Simulation summary

| Compound | Space group | Functional | Result |
|---|---|---|---|
| C5H11NO | Fdd2 | r2SCAN+rVV10 | H–O nearest-neighbor distance 1.01 Å; H–N nearest-neighbor distance 1.02 Å; C–H nearest-neighbor distance 1.09 Å |
| Rb3U4O12 | R-3m | r2SCAN+U | U–O nearest-neighbor distance 2.09 Å; Rb–O nearest-neighbor distance 2.98 Å |
| As1 Ba1 Bi1 Pd2 | P21/m | r2SCAN | Pd–As nearest-neighbor distance 2.57 Å; Pd–Bi nearest-neighbor distance 2.74 Å; Ba–As nearest-neighbor distance 3.39 Å |
| O12 Pm6 Te1 | R-3 | r2SCAN | Te–O nearest-neighbor distance 1.96 Å; Pm–O nearest-neighbor distance 2.28 Å |
| Ga1 O3 Sc1 | R-3 | r2SCAN | Ga–O nearest-neighbor distance 1.95 Å; Sc–O nearest-neighbor distance 2.04 Å |
| F1 Ga1 S1 | Pmn21 | r2SCAN+rVV10 | Ga–F nearest-neighbor distance 1.76 Å; Ga–S nearest-neighbor distance 2.29 Å |
| Mn5Fe | C2/m | r2SCAN | Mn–Fe nearest-neighbor distance 2.55 Å |
| Ba3ZnSi3 | Imm2 | r2SCAN | Zn–Si nearest-neighbor distance 2.47 Å; smallest silicon–silicon separation d_min 2.51 Å; Ba–Si nearest-neighbor distance 3.41 Å; Ba–Zn nearest-neighbor distance 3.45 Å |